First-principles data

formula, method, remark, valence offset (film less substrate) [eV], conduction offset (film less substrate) [eV]
Sr3P4(010) (Fdd2)/GdTaO4(010) (P2/c) stack, r2SCAN+rVV10 with HSE06 band edges, 4f levels left out, 4.43, 0.33
I-42d CuBSe2(103) on Immm Sr2PdO3(001), r2SCAN+rVV10 with HSE06 band edges, -, -0.14, 0.17
CsF(100) (Fm-3m)/MgO(100) (Fm-3m) stack, r2SCAN+rVV10 with HSE06 band edges, -, -3.02, -2.37
LiF(100) (Fm-3m)/SrTiN2(001) (P4/nmm) stack, r2SCAN+rVV10 with HSE06 band edges, -, -5.72, 4.22
"Fm-3m NaBr(100) on P42/mnm SnO2(100), fit 2", r2SCAN+rVV10 with HSE06 band edges, -, 1.46, 3.94
SnO(001) (P4/nmm)/KErTe2(0001) (R-3m) stack, r2SCAN+rVV10 with HSE06 band edges, 4f levels left out, -0.730, -2.13
Fm-3m K2S(111) on P63/mmc WSe2(0001), r2SCAN+rVV10 with HSE06 band edges, -, 0.623, 2.56
AlAs(110) (F-43m)/YScO3(001) (Pnma) stack, r2SCAN+rVV10 with HSE06 band edges, -, 2.70, -1.62